Y₆PdCu₅ (space group Cmmm, no. 65) by r2SCAN → formation energy -0.33 eV/atom
TiCo₅ (space group Cmmm, no. 65), (111) surface by r2SCAN → work function 4.37 eV